Simulation summary

Formula; Space group; System; Functional; CO adsorption energy (HSE06) [eV]
LaSb3Se6; P21/m; (10-1) surface; the study of adsorption in HSE06 (starting from r2SCAN+rVV10's structures); 0.00
ZrGeO4 (zirconium orthogermanate); I4_1/a; (101)-oriented surface, slab: large; the study of adsorption in HSE06 (starting from r2SCAN's structures); -0.47